Simulation summary

crystal, symmetry, method, result
LaPd2Ga3, P6/mmm, DFT (r2SCAN), superconducting gap parameter Δ 0.18 meV; relative variation of the superconducting energy gap Δ 98 %; London penetration depth λL 43 nm; superconducting coherence length 590 nm; electronic heat capacity coefficient renormalised by electron-phonon coupling 8.1 mJ/(K² mol of formula units); N(EF) for both spins 0.37 per eV per atom
skutterudite NiSb3, -, PBEsol + SOC, superconducting gap parameter Δ 0.063 meV; London penetration depth λL 65 nm; superconducting coherence length 1000 nm; electronic heat capacity coefficient renormalised by electron-phonon coupling 8.5 mJ/(K² mol of formula units); N(EF) for both spins 0.62 per eV per atom; plasma energy ħω_p 3.6 eV
cubic hafnium aluminum nitride (Hf6Al2N), Fm-3m, PBEsol + SOC, superconducting gap parameter Δ 0.59 meV; relative variation of the superconducting energy gap Δ 17 %; London penetration depth λL 120 nm; superconducting coherence length 41 nm; electronic heat capacity coefficient renormalised by electron-phonon coupling 30 mJ/(K² mol of formula units); N(EF) for both spins 0.83 per eV per atom
Heusler Ni2TiGa, Fm-3m, DFT (r2SCAN), superconducting gap parameter Δ 0.76 meV; relative variation of the superconducting energy gap Δ 55 %; London penetration depth λL 66 nm; superconducting coherence length 46 nm; electronic heat capacity coefficient renormalised by electron-phonon coupling 14 mJ/(K² mol of formula units); N(EF) for both spins 0.84 per eV per atom
orthorhombic molybdenum boride (Mo3B), Cmcm, DFT (r2SCAN), superconducting gap parameter Δ 1.5 meV; relative variation of the superconducting energy gap Δ 33 %; London penetration depth λL 61 nm; superconducting coherence length 29 nm; electronic heat capacity coefficient renormalised by electron-phonon coupling 11 mJ/(K² mol of formula units); N(EF) for both spins 0.63 per eV per atom
monoclinic Zr6C3O2, C2/m, DFT (r2SCAN), superconducting gap parameter Δ 0.033 meV; London penetration depth λL 66 nm; superconducting coherence length 2300 nm; electronic heat capacity coefficient renormalised by electron-phonon coupling 9.4 mJ/(K² mol of formula units); N(EF) for both spins 0.27 per eV per atom; plasma energy ħω_p 3.5 eV